DFT results

[Boltzmann equation in r2SCAN] Tl2Ba2Mg11Sb2F34 (space group P-1): proportion of κL due to wave-like phonon tunnelling at 300 K (Boltzmann equation, r2SCAN) = 73.00 %, κph anisotropy ratio (max/min, 300 K, r2SCAN-BTE) = 1.37, worst-direction phonon thermal conductivity kph at 300 K (Boltzmann transport, r2SCAN) = 0.82 W m⁻¹ K⁻¹, average frequency-normalised phonon broadening at 300 K at the r2SCAN level = 6.8 %, average lattice thermal conductivity at 300 K from the Boltzmann transport equation with r2SCAN = 0.98 W m⁻¹ K⁻¹
[Boltzmann equation in r2SCAN+rVV10] monoclinic NiPtS2Cl2 (space group P2/m, no. 10): proportion of κL due to wave-like phonon tunnelling at 300 K (Boltzmann equation, r2SCAN) = 0.44 %, r2SCAN+vdW average phonon linewidth-to-frequency ratio at 300 K = 0.9 %
[Boltzmann equation in r2SCAN+rVV10] triclinic In5SnSb3Te (space group P1, no. 1): proportion of κL due to wave-like phonon tunnelling at 300 K (Boltzmann equation, r2SCAN) = 1.88 %, mean ratio of phonon line width to phonon frequency at 300 K (DFT-BTE, r2SCAN) = 1.42 %
[Boltzmann equation in r2SCAN] SrV2O6 (space group Pnma): proportion of κL due to wave-like phonon tunnelling at 300 K (Boltzmann equation, r2SCAN) = 12.76 %, κph anisotropy ratio (max/min, 300 K, r2SCAN-BTE) = 3.75, worst-direction phonon thermal conductivity kph at 300 K (Boltzmann transport, r2SCAN) = 1.75 W m⁻¹ K⁻¹, average frequency-normalised phonon broadening at 300 K at the r2SCAN level = 2.3 %, orientationally averaged κ_lat at 300 K from r2SCAN = 3.54 W m⁻¹ K⁻¹
[Boltzmann equation in r2SCAN+rVV10] hexagonal KNbSe2 (space group P6_3/mmc, no. 194): proportion of κL due to wave-like phonon tunnelling at 300 K (Boltzmann equation, r2SCAN) = 1.69 %, lattice thermal conductivity anisotropy κ_max/κ_min at 300 K (dispersion-corrected r2SCAN) = 1.77, lattice thermal conductivity along the least conductive direction at 300 K (dispersion-corrected r2SCAN) = 5.40 W m⁻¹ K⁻¹, r2SCAN+vdW average phonon linewidth-to-frequency ratio at 300 K = 0.8 %, average lattice thermal conductivity at 300 K from the Boltzmann transport equation with r2SCAN = 8.16 W m⁻¹ K⁻¹
[Boltzmann equation in r2SCAN] hexagonal Be4B6O12S (space group P6_3mc, no. 186): proportion of κL due to wave-like phonon tunnelling at 300 K (Boltzmann equation, r2SCAN) = 4.06 %, κph anisotropy ratio (max/min, 300 K, r2SCAN-BTE) = 2.70, worst-direction phonon thermal conductivity kph at 300 K (Boltzmann transport, r2SCAN) = 16.96 W m⁻¹ K⁻¹, mean ratio of phonon line width to phonon frequency at 300 K (DFT-BTE, r2SCAN) = 0.77 %, orientationally averaged κ_lat at 300 K from r2SCAN = 26.6 W m⁻¹ K⁻¹
[Boltzmann equation in r2SCAN] Pt2TiO6 (space group Pnnm): proportion of κL due to wave-like phonon tunnelling at 300 K (Boltzmann equation, r2SCAN) = 4.51 %, lattice thermal conductivity anisotropy κ_max/κ_min at 300 K (r2SCAN) = 4.4, smallest principal value of the lattice thermal conductivity tensor at 300 K calculated with the r²SCAN functional = 6.22 W m⁻¹ K⁻¹, average frequency-normalised phonon broadening at 300 K at the r2SCAN level = 3.8 %, average lattice thermal conductivity at 300 K from the Boltzmann transport equation with r2SCAN = 13.56 W m⁻¹ K⁻¹
[Boltzmann equation in r2SCAN+rVV10] hexagonal Ba3SbBO3 (space group P6_3/mmc, no. 194): proportion of κL due to wave-like phonon tunnelling at 300 K (Boltzmann equation, r2SCAN) = 6.09 %, κph anisotropy ratio (max/min, 300 K, r2SCAN-BTE) = 1.15, worst-direction phonon thermal conductivity kph at 300 K (Boltzmann transport, r2SCAN) = 1.89 W m⁻¹ K⁻¹, mean ratio of phonon line width to phonon frequency at 300 K (DFT-BTE, r2SCAN) = 2.95 %, average lattice thermal conductivity at 300 K (r2SCAN+rVV10) = 2.07 W m⁻¹ K⁻¹
[Boltzmann equation in r2SCAN] monoclinic Ba2TiO4: proportion of κL due to wave-like phonon tunnelling at 300 K (Boltzmann equation, r2SCAN) = 29.37 %, lattice thermal conductivity anisotropy κ_max/κ_min at 300 K (r2SCAN) = 1.48, smallest principal value of the lattice thermal conductivity tensor at 300 K calculated with the r²SCAN functional = 1.05 W m⁻¹ K⁻¹, average frequency-normalised phonon broadening at 300 K at the r2SCAN level = 4.9 %, average lattice thermal conductivity at 300 K from the Boltzmann transport equation with r2SCAN = 1.25 W m⁻¹ K⁻¹
[Boltzmann equation in r2SCAN+rVV10] monoclinic CdSbS2Br (space group C2/m, no. 12): proportion of κL due to wave-like phonon tunnelling at 300 K (Boltzmann equation, r2SCAN) = 22.31 %, κph anisotropy ratio (max/min, 300 K, r2SCAN-BTE) = 2.59, worst-direction phonon thermal conductivity kph at 300 K (Boltzmann transport, r2SCAN) = 0.64 W m⁻¹ K⁻¹, mean ratio of phonon line width to phonon frequency at 300 K (DFT-BTE, r2SCAN) = 6.20 %, average lattice thermal conductivity at 300 K from the Boltzmann transport equation with r2SCAN = 1.03 W m⁻¹ K⁻¹
[Boltzmann equation in r2SCAN] tetragonal Al2GeS (space group I-42d, no. 122): proportion of κL due to wave-like phonon tunnelling at 300 K (Boltzmann equation, r2SCAN) = 1.48 %, κph anisotropy ratio (max/min, 300 K, r2SCAN-BTE) = 1.06, worst-direction phonon thermal conductivity kph at 300 K (Boltzmann transport, r2SCAN) = 16.38 W m⁻¹ K⁻¹, mean ratio of phonon line width to phonon frequency at 300 K (DFT-BTE, r2SCAN) = 0.72 %, orientationally averaged κ_lat at 300 K from r2SCAN = 16.7 W m⁻¹ K⁻¹
[Boltzmann equation in r2SCAN+rVV10] orthorhombic Bi2Se2S (space group Pnma, no. 62): proportion of κL due to wave-like phonon tunnelling at 300 K (Boltzmann equation, r2SCAN) = 16.41 %, mean ratio of phonon line width to phonon frequency at 300 K (DFT-BTE, r2SCAN) = 3.87 %, average lattice thermal conductivity at 300 K from the Boltzmann transport equation with r2SCAN = 0.98 W m⁻¹ K⁻¹
[Boltzmann equation in r2SCAN] tetragonal HoBi(AsO4)2 (space group I-4m2, no. 119): proportion of κL due to wave-like phonon tunnelling at 300 K (Boltzmann equation, r2SCAN) = 6.74 %, κph anisotropy ratio (max/min, 300 K, r2SCAN-BTE) = 1.34, worst-direction phonon thermal conductivity kph at 300 K (Boltzmann transport, r2SCAN) = 4.91 W m⁻¹ K⁻¹, mean ratio of phonon line width to phonon frequency at 300 K (DFT-BTE, r2SCAN) = 2.09 %, average lattice thermal conductivity at 300 K from the Boltzmann transport equation with r2SCAN = 5.47 W m⁻¹ K⁻¹, average lattice thermal conductivity at 300 K for a grain size of 20 nm (r2SCAN) = 2.51 W m⁻¹ K⁻¹
[Boltzmann equation in r2SCAN] SrCu2O2 (space group I41/amd): proportion of κL due to wave-like phonon tunnelling at 300 K (Boltzmann equation, r2SCAN) = 13.31 %, lattice thermal conductivity anisotropy κ_max/κ_min at 300 K (r2SCAN) = 1.09, smallest principal value of the lattice thermal conductivity tensor at 300 K calculated with the r²SCAN functional = 2.45 W m⁻¹ K⁻¹, average frequency-normalised phonon broadening at 300 K at the r2SCAN level = 5.6 %, average lattice thermal conductivity at 300 K from the Boltzmann transport equation with r2SCAN = 2.52 W m⁻¹ K⁻¹
[Boltzmann equation in r2SCAN] cubic Zn2Ge3O8 (space group P4_332, no. 212): proportion of κL due to wave-like phonon tunnelling at 300 K (Boltzmann equation, r2SCAN) = 4.66 %, κph anisotropy ratio (max/min, 300 K, r2SCAN-BTE) = 1.00, worst-direction phonon thermal conductivity kph at 300 K (Boltzmann transport, r2SCAN) = 10.96 W m⁻¹ K⁻¹, mean ratio of phonon line width to phonon frequency at 300 K (DFT-BTE, r2SCAN) = 1.44 %, average lattice thermal conductivity at 300 K from the Boltzmann transport equation with r2SCAN = 10.96 W m⁻¹ K⁻¹
[Boltzmann equation in r2SCAN] Ra3Ga3N5 (space group C2/c): proportion of κL due to wave-like phonon tunnelling at 300 K (Boltzmann equation, r2SCAN) = 23.19 %, average frequency-normalised phonon broadening at 300 K at the r2SCAN level = 2.2 %
[Boltzmann equation in r2SCAN+rVV10] trigonal Pr2CF2 (space group P-3m1, no. 164): proportion of κL due to wave-like phonon tunnelling at 300 K (Boltzmann equation, r2SCAN) = 3.73 %, κph anisotropy ratio (max/min, 300 K, r2SCAN-BTE) = 1.08, worst-direction phonon thermal conductivity kph at 300 K (Boltzmann transport, r2SCAN) = 5.50 W m⁻¹ K⁻¹, mean ratio of phonon line width to phonon frequency at 300 K (DFT-BTE, r2SCAN) = 2.76 %, average lattice thermal conductivity at 300 K (r2SCAN+rVV10) = 5.8 W m⁻¹ K⁻¹
[Boltzmann equation in r2SCAN+rVV10] tetragonal Li2PbGeS4 (space group I-42m, no. 121): proportion of κL due to wave-like phonon tunnelling at 300 K (Boltzmann equation, r2SCAN) = 27.95 %, κph anisotropy ratio (max/min, 300 K, r2SCAN-BTE) = 1.27, worst-direction phonon thermal conductivity kph at 300 K (Boltzmann transport, r2SCAN) = 0.75 W m⁻¹ K⁻¹, mean ratio of phonon line width to phonon frequency at 300 K (DFT-BTE, r2SCAN) = 6.78 %, average lattice thermal conductivity at 300 K from the Boltzmann transport equation with r2SCAN = 0.88 W m⁻¹ K⁻¹
[Boltzmann equation in r2SCAN] rhombohedral Lu3AlO6 (space group R-3, no. 148): proportion of κL due to wave-like phonon tunnelling at 300 K (Boltzmann equation, r2SCAN) = 3.56 %, κph anisotropy ratio (max/min, 300 K, r2SCAN-BTE) = 1.13, worst-direction phonon thermal conductivity kph at 300 K (Boltzmann transport, r2SCAN) = 10.60 W m⁻¹ K⁻¹, mean ratio of phonon line width to phonon frequency at 300 K (DFT-BTE, r2SCAN) = 1.49 %, average lattice thermal conductivity at 300 K from the Boltzmann transport equation with r2SCAN = 11.50 W m⁻¹ K⁻¹, average lattice thermal conductivity at 300 K for a grain size of 20 nm (r2SCAN) = 2.92 W m⁻¹ K⁻¹
[Boltzmann equation in r2SCAN] tetragonal SrGaN (space group P4/nmm, no. 129): proportion of κL due to wave-like phonon tunnelling at 300 K (Boltzmann equation, r2SCAN) = 6.19 %, average frequency-normalised phonon broadening at 300 K at the r2SCAN level = 4.3 %
[Boltzmann equation in r2SCAN] orthorhombic Ag4Bi2O5 (space group Pnna, no. 52): proportion of κL due to wave-like phonon tunnelling at 300 K (Boltzmann equation, r2SCAN) = 42.98 %, κph anisotropy ratio (max/min, 300 K, r2SCAN-BTE) = 1.49, worst-direction phonon thermal conductivity kph at 300 K (Boltzmann transport, r2SCAN) = 0.77 W m⁻¹ K⁻¹, mean ratio of phonon line width to phonon frequency at 300 K (DFT-BTE, r2SCAN) = 5.72 %, orientationally averaged κ_lat at 300 K from r2SCAN = 0.899 W m⁻¹ K⁻¹
[Boltzmann equation in r2SCAN] orthorhombic Ba3WN4 (space group Pbca, no. 61): proportion of κL due to wave-like phonon tunnelling at 300 K (Boltzmann equation, r2SCAN) = 24.35 %, mean ratio of phonon line width to phonon frequency at 300 K (DFT-BTE, r2SCAN) = 2.92 %
[Boltzmann equation in r2SCAN] rhombohedral ordered SrSe0.5S0.5 (space group R-3m, no. 166): proportion of κL due to wave-like phonon tunnelling at 300 K (Boltzmann equation, r2SCAN) = 1.05 %, κph anisotropy ratio (max/min, 300 K, r2SCAN-BTE) = 1.03, worst-direction phonon thermal conductivity kph at 300 K (Boltzmann transport, r2SCAN) = 7.09 W m⁻¹ K⁻¹, mean ratio of phonon line width to phonon frequency at 300 K (DFT-BTE, r2SCAN) = 1.04 %, average lattice thermal conductivity at 300 K from the Boltzmann transport equation with r2SCAN = 7.16 W m⁻¹ K⁻¹
[Boltzmann equation in r2SCAN] orthorhombic CdBeSe2 (space group Pna2_1, no. 33): proportion of κL due to wave-like phonon tunnelling at 300 K (Boltzmann equation, r2SCAN) = 1.82 %, lattice thermal conductivity anisotropy κ_max/κ_min at 300 K (r2SCAN) = 1.17, smallest principal value of the lattice thermal conductivity tensor at 300 K calculated with the r²SCAN functional = 6.08 W m⁻¹ K⁻¹, average frequency-normalised phonon broadening at 300 K at the r2SCAN level = 1.0 %, average lattice thermal conductivity at 300 K from the Boltzmann transport equation with r2SCAN = 6.65 W m⁻¹ K⁻¹
[Boltzmann equation in r2SCAN] trigonal MgBe2As2 (space group P-3m1, no. 164): proportion of κL due to wave-like phonon tunnelling at 300 K (Boltzmann equation, r2SCAN) = 1.45 %, κph anisotropy ratio (max/min, 300 K, r2SCAN-BTE) = 1.63, worst-direction phonon thermal conductivity kph at 300 K (Boltzmann transport, r2SCAN) = 8.27 W m⁻¹ K⁻¹, mean ratio of phonon line width to phonon frequency at 300 K (DFT-BTE, r2SCAN) = 1.23 %, orientationally averaged κ_lat at 300 K from r2SCAN = 11.7 W m⁻¹ K⁻¹
[Boltzmann equation in r2SCAN] tetragonal ordered Mg0.5Zn0.5SiAs2 (space group I-4, no. 82): proportion of κL due to wave-like phonon tunnelling at 300 K (Boltzmann equation, r2SCAN) = 0.49 %, κph anisotropy ratio (max/min, 300 K, r2SCAN-BTE) = 1.01, worst-direction phonon thermal conductivity kph at 300 K (Boltzmann transport, r2SCAN) = 16.32 W m⁻¹ K⁻¹, mean ratio of phonon line width to phonon frequency at 300 K (DFT-BTE, r2SCAN) = 0.62 %, orientationally averaged κ_lat at 300 K from r2SCAN = 16.4 W m⁻¹ K⁻¹
[Boltzmann equation in r2SCAN] orthorhombic Cd2ZnS3 (space group Imm2, no. 44): proportion of κL due to wave-like phonon tunnelling at 300 K (Boltzmann equation, r2SCAN) = 0.79 %, κph anisotropy ratio (max/min, 300 K, r2SCAN-BTE) = 1.18, worst-direction phonon thermal conductivity kph at 300 K (Boltzmann transport, r2SCAN) = 9.36 W m⁻¹ K⁻¹, average frequency-normalised phonon broadening at 300 K at the r2SCAN level = 1.0 %, average lattice thermal conductivity at 300 K from the Boltzmann transport equation with r2SCAN = 10.16 W m⁻¹ K⁻¹
[Boltzmann equation in r2SCAN] SrZrO3 (space group Pnma): proportion of κL due to wave-like phonon tunnelling at 300 K (Boltzmann equation, r2SCAN) = 15.52 %, lattice thermal conductivity anisotropy κ_max/κ_min at 300 K (r2SCAN) = 1.06, smallest principal value of the lattice thermal conductivity tensor at 300 K calculated with the r²SCAN functional = 3.67 W m⁻¹ K⁻¹, average frequency-normalised phonon broadening at 300 K at the r2SCAN level = 3.2 %, average lattice thermal conductivity at 300 K from the Boltzmann transport equation with r2SCAN = 3.76 W m⁻¹ K⁻¹; vs lab value: thermal conductivity = 0.0226 W/(cm K) (ceramic, 298.2 K, 88% dense)